Computed values

r²SCAN run on Y2Mn2O3Se2 (space group I4/mmm) finished: largest altermagnetic splitting = 1.35 eV, mean altermagnetic splitting = 0.643 eV, lead of the best altermagnetic order over the best other = 0.0 meV per magnetic atom